- MgCdZn6O8 (Cm): PBEsol unit-cell volume 392.6 Å³, number of formula units Z 2
- ordered Hf0.5Zr0.5S0.75Se1.25 (P3m1, trigonal): PBE+D3(BJ) conventional cell volume (12 atoms) 279.5 Å³
- V6ON5 (I4/mmm, tetragonal): r2SCAN unit cell volume 240.3 Å³, number of formula units Z 2
- cubic AlBiO3: PBEsol+D3 conventional cell volume 52.90 Å³, number of formula units Z 1, volume per atom 10.58 Å³
- MgHgZn2S4 (I-42m, tetragonal): r2SCAN unit cell volume 348.0 Å³, number of formula units Z 2, volume per atom 21.75 Å³
- PHF4 (Cmcm, orthorhombic): r2SCAN+rVV10 unit cell volume 283.2 Å³, number of formula units Z 4
- Zr11Co4Ga9 (Cmmm, orthorhombic): r2SCAN cell volume 841.0 Å³, number of formula units Z 2, volume per atom 17.52 Å³
- alpha-MnTe (P63/mmc, hexagonal): PBEsol unit-cell volume 85.91 Å³, number of atoms in the cell 4
- Ag2CdBr4 (I-42m): r2SCAN+rVV10 unit-cell volume (14 atoms) 423.8 Å³
- Ni3Sn2P2 (R-3m): r2SCAN volume of the conventional unit cell (hexagonal axes) 325.3 Å³, number of formula units Z 3
- ordered K1.5Na0.5AuAs (Pm, monoclinic): r2SCAN unit cell volume 223.3 Å³, number of atoms in the cell 8
- SrCu3Zn2 (Cmcm): r2SCAN volume of the unit cell 416.6 Å³, number of formula units Z 4
- SrGeF (R-3m): r2SCAN+rVV10 conventional cell volume (hexagonal axes, 18 atoms) 370.1 Å³
- TiAsTe4 (P2/m): BEEF-vdW cell volume V (6 atoms) 180.7 Å³
- Ni3PdPt2Si3 (Amm2): r2SCAN volume of the unit cell (Z = 2) 234.0 Å³
- Ho2AuIn3 (P3m1, trigonal): r2SCAN unit-cell volume (Z = 1) 145.1 Å³, volume per atom 24.18 Å³
- InI (Cmcm): r2SCAN unit cell volume 302.5 Å³, number of atoms in the cell 8
- BaLuTe2H (P4/mmm, tetragonal): PBEsol unit cell volume 144.2 Å³, number of atoms in the cell 5
- Sn6STe5 (P-3m1, trigonal): B3LYP unit-cell volume (12 atoms) 397.2 Å³
- KAg2PS4 (I-42m, tetragonal): PBEsol volume of the unit cell (16 atoms) 350.2 Å³
- Mo3Si4N9 (P-6m2, hexagonal): PBE conventional cell volume 180.5 Å³, number of atoms in the cell 16
- MnGeAs2 (I-42d): r2SCAN+D4 volume of the conventional unit cell (Z = 4) 370.6 Å³, volume per atom 23.16 Å³
- TaMoS4 (P-6m2, hexagonal): LDA unit cell volume (6 atoms) 104.8 Å³
- skutterudite PrRu4P12: r2SCAN, at 300 K with vibrations cell volume V (Z = 2) 531.8 Å³, volume per atom 15.64 Å³
- HfTaMo6 (Amm2, orthorhombic): r2SCAN unit cell volume (16 atoms) 262.2 Å³
- Pd2CuSn (Pmma, orthorhombic): r2SCAN unit cell volume (Z = 4) 246.2 Å³
- rocksalt TiN: PBEsol unit cell volume 74.41 Å³, number of atoms in the cell 8
- YCuO2 (P21/m, monoclinic): r2SCAN+U unit cell volume (Z = 20) 1244 Å³, volume per atom 15.55 Å³
- Ca3MnFe12Ti16O48 (Fmm2, orthorhombic): r2SCAN+U cell volume V (Z = 4) 3350 Å³
- UCoSb2 (P4/nmm, tetragonal): r2SCAN unit cell volume 177.5 Å³, number of atoms in the cell 8
- KAlO2 (Pna21, orthorhombic): AM05 conventional cell volume 238.7 Å³, number of formula units Z 4
- AlB2-type LuB2 (P6/mmm, hexagonal): RPBE volume of the conventional unit cell 34.23 Å³, number of atoms in the cell 3, volume per atom 11.41 Å³